Computed values

[r2SCAN+rVV10] monoclinic BiHoI6 (C2, monoclinic): in-plane conduction-band effective mass = 1.9 m₀, electron density-of-states effective mass = 2.5 m₀, electron effective density of states (Nc) at room temperature = 9.9e+19 cm^-3, energy distance from the lowest conduction band to the next = 0.16 eV, hole effective mass m_h* = 1.5 m₀, m_h* (∥ layers) = 1.5 m₀
[r2SCAN+rVV10] rhombohedral Br12K3RbZn4 (R32, rhombohedral): bromine 4p occupation number per atom = 5.7, band center ε_4p − E_VBM of occupied Br states = -0.91 eV
[DFT (r2SCAN)] YZr2 (Cmcm): ⟨q_Bader⟩(Y) = 1.10 e, ⟨q_Bader⟩(Zr) = -0.55 e
[DFT (r2SCAN)] monoclinic Ag3Cl2F6Sb (C2/m, monoclinic), Sb-121 Mossbauer data: Sb isomer shift relative to InSb = 9.62 mm/s, quadrupole coupling eQV_zz at the Sb site = -0.91 mm/s, EFG tensor eigenvalue V_zz for Sb = 2.08 ×10²¹ V/m², Sb-site field-gradient asymmetry parameter = 0.24
[r2SCAN+U+rVV10] NaNiCl4 (P-1): in-plane conduction-band effective mass = 2.6 m₀, electron density-of-states effective mass = 4.8 m₀, electron effective density of states (Nc) at room temperature = 2.6e+20 cm^-3, CB1–CB2 separation within the CBM spin channel = 1.76 eV, hole effective mass m_h* = 2.6 m₀, m_h* (∥ layers) = 3.8 m₀
[hybrid DFT (HSE06)] tetragonal ordered ZnS0.5Se0.5 (I41/amd, tetragonal), at 2 GPa: cell volume per atom = 17.3 Å^3/atom
[HSE06 + spin-orbit coupling] AlGaP (Al content 50%)/AlP heterojunction, (001) orientation, at the in-plane lattice constant of Al0.5Ga0.5P: conduction band offset ΔE_c (positive if lower in the first layer) = -0.306 eV, valence band offset ΔE_v (positive if lower in the second layer) = 0.300 eV, calculated energy gap of the first layer = 2.233 eV, calculated energy gap of the second layer = 2.227 eV
[PET-MAD-S 1.6 (machine-learned potential)] tetragonal Ga2LaSc (P4/mmm, tetragonal), +1% uniaxial strain along [001], other dimensions held: minimum optical phonon frequency ω_min at the Γ point (imaginary modes negative) = 74.09 cm^-1
[DFT (r2SCAN)] hexagonal FeGe2In3La3 (P-62m, hexagonal): EFG tensor eigenvalue V_zz for La = 5.29 ×10²¹ V/m², La-site field-gradient asymmetry parameter = 0.64, modulus of the lanthanum nuclear quadrupole coupling e²Qq/h = 26.3 MHz, La NQR frequency ν_NQR (highest line) = 5.40 MHz, EFG tensor eigenvalue V_zz for Fe = -3.56 ×10²¹ V/m², Fe-site field-gradient asymmetry parameter = 0.52
[r2SCAN+rVV10 shifted to the HSE06 gap] monoclinic ClInTe (P21/c, monoclinic): refractive index n at 589 nm for polarisation normal to (100) = 2.63, n_b(589 nm) = 2.77, index of refraction along c at a wavelength of 589 nm = 2.80
[r2SCAN+U] LiCr(PO4)F (P-1): formation energy = -2.67 eV atom⁻¹
[r2SCAN+rVV10 with HSE06 band edges] monoclinic FO3PSn (P21/c, monoclinic), Sn_i: zero-phonon line energy E_ZPL for capture of a hole by the defect with charge -1 = 2.95 eV, d_FC (hole capture, initial charge state -1) = 0.76 eV, mean energy of the phonons coupled to hole capture by a centre of charge -1 = 56 meV, classical activation barrier to radiationless hole capture at a centre of charge -1 = 1.59 eV, free-to-bound emission peak (radiative hole capture, initial q = -1) = 2.19 eV, full width at half maximum of the emission band at room temperature for hole capture at charge -1 = 0.54 eV
[r2SCAN+rVV10] hexagonal AuKTe (P63/mmc, hexagonal): interband part of Im ε(ω) at a photon energy of 3 eV = 4.2, interband part of Im ε(ω) at a photon energy of 5 eV = 4.9
[DFT (r2SCAN)] tetragonal AsLa2O2SbZn2 (P4mm, tetragonal), at 600 K: a-axis κ_ph within one 100 nm crystallite = 2.2 W/(m·K), intragranular κ_lat along the b axis (grain size 100 nm) = 2.2 W/(m·K), κ_L along c in a single 100 nm grain = 0.74 W/(m·K)
[r2SCAN+U] Ag3Ni2PtO6 (C2/m): plasma frequency ω_p = 1.84 eV, root mean square (RMS) electron velocity on the Fermi surface = 1.88 ×10⁵ m/s, ρλ = 30.2 ×10⁻¹⁶ Ω m², smallest principal plasma frequency = 1.61 eV, largest principal plasma frequency = 2.07 eV, ρλ along the most favorable axis = 24.2 ×10⁻¹⁶ Ω m²
[an independent-particle absorption spectrum (r2SCAN, shifted to HSE06's gap)] rhombohedral AlO6Sc3 (R-3, rhombohedral): V_d = 46.0, zero-frequency birefringence at the independent-particle level = 0.006, spread in the absorption edge across light polarizations = 0.02 eV, static refractive index in the independent-particle approximation = 1.92, ε_∞ (IPA) = 3.71, photovoltaic efficiency limit for an absorber thickness of 50 nm = 0.0 %